Simulation summary

- Ga$_3$P$_2$As in No. 156: MS2 unit-cell volume 128.6 Å³, number of atoms in the cell 6, volume per atom 21.44 Å³
- Hf$_3$Pd in No. 123: DFT (PBEsol) unit cell volume 77.53 Å³, number of formula units Z 1
- CaTaNb$_2$O$_6$ in No. 38: DFT-LDA cell volume 242.2 Å³, number of atoms in the cell 20, volume per atom 12.11 Å³
- dihafnium nitride in No. 136: DFT (PBEsol) unit cell volume 90.08 Å³, number of formula units Z 2, volume per atom 15.01 Å³